m-ZrO2, nearest-neighbor Cl_O–Y_Zr pair / hybrid DFT (HSE06) (remark: shallow levels aren't counted) / most positive stable net charge 4 e / most negative stable charge state -1 e